Simulation summary

## Gd₂LiNaO₄ [#4]
DFT-r2SCAN results
unit cell volume: 223.0 Å³
number of formula units Z: 2

## MnAgTl2Te4 [I-42m]
DFT-PBEsol results
unit cell volume: 546.0 Å³
number of atoms in the cell: 16

## LaSi2 [P4132]
DFT-r2SCAN results
unit cell volume: 266.6 Å³
number of formula units Z: 4

## MoNbSi₄C₆ [#25]
DFT-PBEsol results
unit cell volume (Z = 1): 135.7 Å³